crystal	space group	case	functional	remark	result
Li3SbS4	I-42m	Sn substituting for Sb, 1 in 8	DFT-r2SCAN	-	calculated largest eigenvalue gap in the neighborhood of the Fermi level 2.495 eV; calculated HOMO-LUMO gap 0.000 eV
Al4CO4	Cmc21	Pb_Al center (site 3 of 3), 3.12% Pb doping	DD-r2SCANH	doubtful	calculated largest eigenvalue gap in the neighborhood of the Fermi level 3.304 eV